At the PBE level, orthorhombic zinc tin nitride (space group Pna2₁, no. 33) shows a volume of the unit cell (Z = 4) of 221.5 Å³. According to revTPSS, delafossite CoPdO2 (space group R-3m) has a volume of the unit cell (hexagonal axes) of 122.9 Å³, a number of formula units Z of 3 and a volume per atom of 10.24 Å³. According to PBEsol, AgCu₂Sn (space group Pmm2, no. 25) has a volume of the unit cell of 123.2 Å³ and a number of formula units Z of 2. At the rigid-ion Morse (force field) level, baddeleyite (zirconia) shows a volume of the unit cell of 141.5 Å³ and a number of formula units Z of 4. At the PET-OMAD-S (machine-learned potential) level, WC-type ZrSe (space group P-6m2) shows a volume of the unit cell of 38.87 Å³ and a number of formula units Z of 1. At the PBE level, CoCu (space group P-6m2, no. 187) shows a volume of the unit cell of 23.00 Å³, a number of formula units Z of 1 and a volume per atom of 11.50 Å³. At the PBEsol level, RbK₂InCl₄ (space group P2/m, no. 10) shows a volume of the unit cell of 253.5 Å³ and a number of atoms in the cell of 8. At the PBEsol level, ZnLiAl (space group P4mm, no. 99) shows a volume of the unit cell (3 atoms) of 49.92 Å³. According to PET-OMAD-S (machine-learned potential), Au₂InGaTe₄ (space group I-42m, no. 121) has a volume of the unit cell of 500.5 Å³ and a number of formula units Z of 2. According to r2SCAN+U, ferric arsenate (FeAsO₄) (space group Pbcn, no. 60) has a volume of the unit cell (Z = 4) of 237.4 Å³. At the PBEsol level, Ca₂Si₃O₈ (space group C2/m, no. 12) shows a volume of the unit cell of 269.8 Å³, a number of formula units Z of 2 and a volume per atom of 10.38 Å³. According to PBE, cubic barium titanate has a volume of the unit cell (5 atoms) of 65.04 Å³. According to mBEEF, WPt₂Ni₂ (space group C2/m, no. 12) has a volume of the unit cell of 129.9 Å³, a number of atoms in the cell of 10 and a volume per atom of 12.99 Å³. According to PBE, NbNiCu₂ (space group F-43m, no. 216) has a volume of the unit cell of 211.1 Å³ and a number of atoms in the cell of 16. According to SevenNet-l3i5+D3(BJ) (machine-learned potential), MgZnO₂ (space group Cmmm, no. 65) has a volume of the unit cell (16 atoms) of 201.0 Å³. At the r2SCAN+U level, Cs₂NbVBr₆ (space group P-3m1, no. 164) shows a volume of the unit cell (Z = 1) of 328.1 Å³.